{"formula": "Cu5AuAl2", "sg": "Pbam", "xc": "DFT (r2SCAN)", "EFG Vzz (Al) [×10²¹ V/m²]": -0.27, "EFG asymmetry parameter η at the Al site": 0.17, "abs(CQ) for Al [MHz]": 0.942, "highest nuclear quadrupole resonance frequency of aluminum [MHz]": 0.281}